Simulation summary

When ZnCoGeO4 (space group #91) is calculated with r²SCAN+U, the bulk modulus K is 187 GPa.